Simulation summary

TaW2Pd (space group P4/nmm), compare: mixture by PBEsol against the same mixture relaxed again -> formation energy with respect to competing phases (PBEsol) 38 meV atom⁻¹